Calculated properties

According to r2SCAN+rVV10, MgCO3 (Cmcm) has an energy above competing phases of 43 meV/atom.
According to HSE06, C18H20N8O2Pt (P-1) has a calculated least direct gap of 3.97 eV, a calculated band gap with spin-orbit coupling of 3.54 eV and a calculated least direct gap with spin-orbit coupling of 3.76 eV.
According to r²SCAN, Y2Ru2Al (Cmce) has an absorption of a small sphere in water (400 to 700 nm) of 15 μm²/μm³ and an absorption of a small sphere in water (700 to 1350 nm) of 4.9 μm²/μm³.
According to r²SCAN, Rb3Ba4AgHf2Zr2Nb4O24 (Cmm2) has a bulk modulus of 172 GPa.
According to r2SCAN+U, YbFePoO6 (P-31c) has a calculated least direct gap of 0.69 eV.
According to r²SCAN, LiCaGaF6 (P-31c) (at 300 kelvin) has a lattice thermal conductivity of 4.0 W/(m K), an isotopically pure lattice thermal conductivity of 4.0 W/(m K), a lattice thermal conductivity in 100 nm grains of 3.2 W/(m K), a lattice thermal diffusivity of 1.4 mm²/s, an isochoric heat capacity of 2.85 MJ/(m³ K) and a heat capacity weighted anharmonic linewidth percent of frequency of 4.1.
According to BEEF-vdW, Y2C electride (R-3m) (+3.6% shear, axes [0001] and [11-20]) has a calculated band gap of 0.00 eV. In the lab, unstrained Y2C (R-3m) shows a band gap of 0 eV (metallic, no gap).
According to r²SCAN, Nd3GaO6 (Cmc21) (at 300 K) has a lattice thermal conductivity within one 100 nm grain (a) of 2.7 W/(m K), a lattice thermal conductivity within one 100 nm grain (b) of 2.4 W/(m K) and a lattice thermal conductivity within one 100 nm grain (c) of 3.5 W/(m K).